Compound & Symmetry & Theory & Optical anisotropy Δn (589 nm) & Real refractive index (589 nm) & Calculated absorption onset relative to the band gap [eV] \\
\hline
Mo₃Se₂S₄ & P6̄2m & an independent-particle absorption spectrum (r2SCAN+rVV10, shifted to HSE06's gap) & 1.724 & 4.12 & 0.34 \\
Al3AsSe3 & Cm & an independent-particle absorption spectrum (r2SCAN+rVV10, shifted to HSE06's gap) & 0.033 & 2.62 & 1.10 \\
GaSn2Br5 & P21/c & an independent-particle absorption spectrum (r2SCAN+rVV10, shifted to HSE06's gap) & 0.094 & 2.48 & 0.45 \\
Si3Cl4F6 & P-1 & an independent-particle absorption spectrum (r2SCAN+rVV10, shifted to HSE06's gap) & 0.194 & 1.61 & 0.00 \\
Hg₆(PF₆)Te₄F₃ & P1 & an independent-particle absorption spectrum (r2SCAN, shifted to HSE06's gap) & 0.163 & 2.10 & 0.54 \\
Si₃Cl₄F₄ & P1 & an independent-particle absorption spectrum (r2SCAN+rVV10, shifted to HSE06's gap) & 0.226 & 1.76 & 0.03 \\
LiMoSbO6 & Pbcn & an independent-particle absorption spectrum (r2SCAN, shifted to HSE06's gap) & 0.241 & 2.41 & 0.23 \\
CsBrCl₄ & P1̄ & an independent-particle absorption spectrum (r2SCAN+rVV10, shifted to HSE06's gap) & 0.784 & 2.06 & 0.11 \\
delafossite CuAlO₂ & R3̄m & an independent-particle absorption spectrum (r2SCAN, shifted to HSE06's gap) & 0.367 & 2.24 & 0.49 \\